Simulation summary

Crystal	Space group	System	Method	Result
strontium aluminum arsenide (Sr₃Al₂As₄)	C2/c, monoclinic	+1.5% (100) biaxial strain, out-of-plane dimension fixed	r²SCAN	mean distance to the nearest neighbour 2.704 Å; shortest distance from As to its first shell of neighbours 2.487 Å; longest distance from As to its first shell of neighbours 2.548 Å
RbNaZn2As2	P-3m1	on the lattice of RbNaZn2P2	HSE06	mean distance to the nearest neighbour 2.686 Å; mean distance from the As site to its 3 nearest neighbours 2.355 Å
intermetallic Sr₂Sn₂Bi	-	(110) film, about 9 Å thick, orientation given in the ordered crystal's axes, with cadmium in place of the outermost tin	PBEsol	mean distance to the nearest neighbour 3.107 Å; height between the outermost atoms 6.771 Å; distance from a replaced site to the nearest atom of the rest of the film 2.949 Å
PtCoO₂ delafossite	-	sheared by +1.5% between the [11̄00] and [112̄0] axes	r²SCAN	mean distance to the nearest neighbour 1.918 Å; shortest distance from O to its first shell of neighbours 1.890 Å; longest distance from O to its first shell of neighbours 2.000 Å
potassium manganese bromide (KMnBr₆)	R3̄, rhombohedral	in the KReBr₆ lattice	r²SCAN	mean distance to the nearest neighbour 2.564 Å; mean distance from the Mn site to its 6 nearest neighbours 2.431 Å
palladium platinum germanide (Pd₂Pt₄Ge₃)	Amm2, orthorhombic	+2% strain along [010], no Poisson relaxation	r²SCAN	mean distance to the nearest neighbour 2.506 Å; shortest distance from Ge to its first shell of neighbours 2.448 Å; longest distance from Ge to its first shell of neighbours 2.882 Å
Rb5RhTeO2	P4/mmm	on the lattice of Rb5RhSeO2	r²SCAN	mean distance to the nearest neighbour 2.601 Å; mean distance from the Te site to its 12 nearest neighbours 3.836 Å
intermetallic Ru₂Co	P6₃/mmc, hexagonal	in the Fe₂Co lattice	PBEsol	mean distance to the nearest neighbour 2.335 Å; mean distance from the Ru site to its 8 nearest neighbours 2.493 Å
cobalt silicide (Co₃Si)	P6₃/mmc, hexagonal	+2.4% strain along [0001], no Poisson relaxation	r²SCAN	mean distance to the nearest neighbour 2.441 Å; shortest distance from Co to its first shell of neighbours 2.440 Å; longest distance from Co to its first shell of neighbours 2.452 Å
MoAlSi	Fdd2	on the lattice of TaAlSi	r²SCAN	mean distance to the nearest neighbour 2.618 Å; mean distance from the Mo site to its 10 nearest neighbours 2.754 Å
LiSbSe₂	R3̄m, rhombohedral	in the InSbSe₂ lattice	PBEsol	mean distance to the nearest neighbour 2.947 Å; mean distance from the Li site to its 6 nearest neighbours 3.009 Å
La2TiGeO7	Cmc21	+3% shear strain between [001] and [100]	r²SCAN	mean distance to the nearest neighbour 1.972 Å; shortest distance from Ge to its first shell of neighbours 1.799 Å; longest distance from Ge to its first shell of neighbours 2.072 Å
Ni₃Sb₂As₂(010) slab	P2₁/c, monoclinic	6.4 Å thick film	r²SCAN	mean distance to the nearest neighbour 2.365 Å; distance between the film's outermost nuclei 5.229 Å; shortest distance between two atoms 2.281 Å
Ag₄Zn₂Si₂SeSTe₆	P1, triclinic	in the Ag₄Cd₂Si₂SeSTe₆ lattice	PBEsol	mean distance to the nearest neighbour 2.503 Å; mean distance from the Zn site to its 4 nearest neighbours 2.676 Å
intermetallic HfCrPt₄	Pmmm, orthorhombic	in the HfMoPt₄ lattice	PBEsol	mean distance to the nearest neighbour 2.750 Å; mean distance from the Cr site to its 12 nearest neighbours 2.774 Å
intermetallic Zr₄PtGa(101) slab	P4/mcc, tetragonal	4.2 Å thick film	r²SCAN	mean distance to the nearest neighbour 2.721 Å; distance between the film's outermost nuclei 2.695 Å; shortest distance between two atoms 2.586 Å